Calculated properties

## monoclinic ordered Hf0.8Zr0.2S2 [C2/m]
MACE-MPA-0+D3(BJ) (machine-learned potential) results
cell volume: 649.9 Å³
number of atoms in the cell: 30

## monoclinic K4Co7O16 [P2_1]
CAM-B3LYP results
cell volume (54 atoms): 669.8 Å³

## tetragonal Sr2Mg2SiGe [P4mm]
PET-OMAD-S (machine-learned potential) results
cell volume: 151.7 Å³
number of atoms in the cell: 6

## Sr3Sc2O6 [R-3c]
HSE06 hybrid DFT results
cell volume (hexagonal axes): 939.8 Å³
number of atoms in the cell: 66

## trigonal Bi2Te3 [P-3c1]
r²SCAN+D4 results
cell volume: 2591 Å³
number of formula units Z: 14
volume per atom: 37.01 Å³

## tetragonal Ti2MoRu [P4/mmm]
HSE03+SOC results
cell volume: 59.58 Å³
number of formula units Z: 1

## TlSb2 [P6/mmm]
DFT (PBEsol) results
cell volume: 82.34 Å³
number of atoms in the cell: 3
volume per atom: 27.45 Å³

## tetragonal RbKHgSe [I-4m2]
DFT (PBEsol) results
cell volume: 256.1 Å³
number of atoms in the cell: 8

## trigonal CsK2I3 [P-3m1]
vdW-DF2 results
cell volume: 303.9 Å³
number of formula units Z: 1
volume per atom: 50.65 Å³

## orthorhombic Sc2SnP [Cmcm]
DFT (PBEsol) results
cell volume (Z = 4): 332.0 Å³

## monoclinic Rb4MnSe3 [Cc]
r2SCAN meta-GGA results
cell volume (32 atoms): 1381 Å³
volume per atom: 43.17 Å³

## trigonal Sc3TiSn2N2 [P3m1]
r2SCAN meta-GGA results
cell volume: 129.8 Å³
number of atoms in the cell: 8
volume per atom: 16.23 Å³